crystal & space group & method & maximum ρλ over the transport axes [×10⁻¹⁶ Ω m²] \\
\hline
Bi2CaPd5 & I4/mmm & r2SCAN meta-GGA & 20.1 \\